Computed values

| formula | symmetry | functional | remark | result |
|---|---|---|---|---|
| CdSiO3 (cadmium metasilicate) | R32, rhombohedral | GGA-PBEsol | - | unit-cell volume (hexagonal axes, 30 atoms) 307.0 Å³ |
| corundum-type thulium(III) sulfide | - | r²SCAN | - | unit-cell volume (hexagonal axes, Z = 6) 724.5 Å³; volume per atom 24.15 Å³ |
| AgIn2 | C2/m, monoclinic | PET-OMat-S (machine-learned potential) | doubtful: it relaxed to a cell whose proportions differ from the given one's by over 8% | unit-cell volume (Z = 2) 140.5 Å³ |
| As2NbTa | Imm2, orthorhombic | PET-OMAD-S (machine-learned potential) | - | unit-cell volume 137.1 Å³; number of atoms in the cell 8 |
| BeHg4Se5 | I-4, tetragonal | GGA-PBEsol | - | unit-cell volume (20 atoms) 516.1 Å³ |
| IrNiSi2 | Pmn21 | r²SCAN | - | unit-cell volume (Z = 2) 106.2 Å³; volume per atom 13.28 Å³ |
| Ir8NbTa3 | P1, triclinic | PET-OMat-S (machine-learned potential) | - | unit-cell volume 187.3 Å³; number of formula units Z 1 |
| F6NaRhSr | P312, trigonal | r2SCAN+SOC | - | unit-cell volume 135.7 Å³; number of formula units Z 1 |
| Ca2Ni3Pt | R-3m, rhombohedral | r2SCAN-L | - | unit-cell volume (hexagonal axes, 18 atoms) 290.8 Å³ |
| Y3RuAg2 | P4/mmm | r²SCAN | - | unit-cell volume (Z = 1) 133.9 Å³ |
| CuNi2O3 | Ama2, orthorhombic | r2SCAN+U | - | unit-cell volume (Z = 4) 225.4 Å³; volume per atom 9.390 Å³ |
| N6ScY2Zr3 | C2/m, monoclinic | r²SCAN | - | unit-cell volume 304.8 Å³; number of atoms in the cell 24 |
| Sb2S3 | P21/c | HSE06+D3 | - | unit-cell volume (20 atoms) 544.6 Å³ |
| La3V2N6 | I4/mmm | r²SCAN | - | unit-cell volume (22 atoms) 304.3 Å³ |
| Co5NiSn6 | Cmmm, orthorhombic | PET-OMat-S (machine-learned potential) | - | unit-cell volume (Z = 2) 377.7 Å³; volume per atom 15.74 Å³ |
| PbSi5Sn2 | Cmm2, orthorhombic | r²SCAN | - | unit-cell volume (Z = 2) 409.2 Å³ |